- RbAlP2O7 (P-1): r2SCAN meta-GGA mean atoms-in-molecules (AIM) basin volume for Rb 25.4 Å^3, mean atoms-in-molecules (AIM) basin volume for Al 3.2 Å^3, mean atoms-in-molecules (AIM) basin volume for P 2.7 Å^3, mean atoms-in-molecules (AIM) basin volume for O 15.2 Å^3
- hexagonal Zn2RuSi (P63/mmc): r2SCAN meta-GGA Ru 4d orbital occupancy per atom 7.9, Ru 4d-band center vs. EF (occupied states) -2.65 eV, Zn 3d orbital occupancy per atom 10, Zn 3d-band center vs. EF (occupied states) -7.24 eV, Si 3p orbital occupancy per atom 3.0, Si 3p-band center vs. EF (occupied states) -3.90 eV
- La3Ni2Pt13 (P6/mmm): r2SCAN meta-GGA lanthanum 5d density of states at the Fermi energy per eV per lanthanum atom 0.22, lanthanum 4f density of states at the Fermi energy per eV per lanthanum atom 0.056, nickel 3d density of states at the Fermi energy per eV per nickel atom 0.85, platinum 5d density of states at the Fermi energy per eV per platinum atom 0.61
- cubic Fe2Ti4O (Fd-3m): r2SCAN meta-GGA μ_0M_s 0.18 T, degree of spin polarisation at the Fermi energy -6 %
- Al4TiO8 (C2/m): r2SCAN meta-GGA shear elastic modulus 104 GPa, tensile modulus 263 GPa, Poisson's coefficient ν 0.26, ρ_calc 3.57 g/cc, inverse volume compressibility 178 GPa, A^U 0.58
- triclinic SnAu2BaSe3S (P1), n-type carriers: HSE06 + spin-orbit coupling peak τ-scaled power factor σS²/τ at room temperature 9.2 ×10¹⁰ W/(m K² s), peak τ-scaled power factor σS²/τ at 600 K 20 ×10¹⁰ W/(m K² s), peak τ-scaled power factor σS²/τ at 900 K 26 ×10¹⁰ W/(m K² s)
- P4/nmm Ba2OTe(001) on P213 ZrOS(100): r2SCAN+rVV10 work of separation 0.96 J/m2, shortest interfacial contact distance 2.61 Å, dipole-induced potential shift at the interface -0.59 eV
- monoclinic FeSc4Sb (C2/c): r2SCAN meta-GGA density of electronic states at εF 0.56 per eV per atom
- tetragonal Ag3YCa2 (P4/mmm): r2SCAN meta-GGA shear elastic modulus 19.4 GPa, tensile modulus 51.1 GPa, Poisson's coefficient ν 0.32, ρ_calc 5.53 g/cc, inverse volume compressibility 47.5 GPa, A^U 0.12
- monoclinic Ca4O3F2 (C2/m): r2SCAN meta-GGA average on-site force constant of Ca 155 N/m, average on-site force constant of O 126 N/m, average on-site force constant of F 86 N/m
- CaAlGe (P-6m2): r2SCAN meta-GGA density of electronic states at εF 0.33 per eV per atom
- orthorhombic Ga3MgSc (Cmcm): r2SCAN meta-GGA scandium 3d density of states at the Fermi energy per eV per scandium atom 0.52, gallium 4s density of states at the Fermi energy per eV per gallium atom 0.024, gallium 4p density of states at the Fermi energy per eV per gallium atom 0.19